Simulation summary

Calculations on TlTmTe<sub>2</sub> (space group R-3m, no. 166) with r²SCAN+rVV10 and r²SCAN yield a centre wavenumber of the strongest Raman band of 122 cm⁻¹, a strongest Raman peak area as % of total spectral area of 73, a Raman efficiency (strongest line) of 1400 ×10⁻⁹ per cm per sr, a Raman scattering efficiency integrated over the whole spectrum of 1900 ×10⁻⁹ per cm per sr and an average high-frequency dielectric constant ε<sub>∞</sub> of 8.95.
Calculations on MgAl<sub>2</sub>Se<sub>4</sub> (space group I-42m, no. 121) with r²SCAN+rVV10 and r²SCAN yield a centre wavenumber of the strongest Raman band of 137 cm⁻¹, a strongest Raman peak area as % of total spectral area of 65, a Raman efficiency (strongest line) of 920 ×10⁻⁹ per cm per sr, a Raman scattering efficiency integrated over the whole spectrum of 1400 ×10⁻⁹ per cm per sr and an average high-frequency dielectric constant ε<sub>∞</sub> of 5.01.
With r2SCAN, we obtain for CuCNH2S2 (space group P212121) a centre wavenumber of the strongest Raman band of 1397 cm⁻¹, a strongest Raman peak area as % of total spectral area of 16, a Raman efficiency (strongest line) of 950 ×10⁻⁹ per cm per sr, a Raman scattering efficiency integrated over the whole spectrum of 5800 ×10⁻⁹ per cm per sr and an average high-frequency dielectric constant ε<sub>∞</sub> of 5.32.
With r2SCAN, we obtain for ZnSe<sub>2</sub>O<sub>5</sub> (space group Pbcn, no. 60) a centre wavenumber of the strongest Raman band of 843 cm⁻¹, a strongest Raman peak area as % of total spectral area of 27, a Raman efficiency (strongest line) of 690 ×10⁻⁹ per cm per sr, a Raman scattering efficiency integrated over the whole spectrum of 2600 ×10⁻⁹ per cm per sr and an average high-frequency dielectric constant ε<sub>∞</sub> of 3.88.